Formula & Space group & Theory & Result \\
\hline
Cu$_3$AgS$_3$ & #148 & r²SCAN & average QTAIM atomic volume of Ag 17.6 Å³; average QTAIM atomic volume of Cu 12.1 Å³; average QTAIM atomic volume of S 21.8 Å³ \\
Ag2Al & P21/m & r²SCAN & average QTAIM atomic volume of Ag 18.7 Å³; average QTAIM atomic volume of Al 12.2 Å³ \\